At the r2SCAN+rVV10 level, tetragonal Au1 Fe2 Ga1 Te4 [No. 121] shows a net magnetic moment μ of 0.00 μB/atom. At the r2SCAN+rVV10 level, rhombohedral F7 Mo1 N1 O1 [No. 160] shows a net magnetic moment μ of 0.00 μB/atom. At the r2SCAN level, orthorhombic Rh5 Si3 [No. 55] shows a net magnetic moment μ of 0.00 μB/atom. At the r2SCAN+rVV10 level, cubic In1 Na3 Te2 [No. 224] shows a net magnetic moment μ of 0.00 μB/atom.